Simulation summary

We ran AMSET without the carriers' screening of phonons (r²SCAN's bands fitted to HSE06's, with spin-orbit coupling) on thallium scandium selenide (TlScSe2) (R-3m, rhombohedral) (temperature: 600, bands: hse06, carriers: electrons, doping: 19) and found that its AMSET thermopower at n = 10¹⁹ cm⁻³ and T = 600 K is -474 μV/K.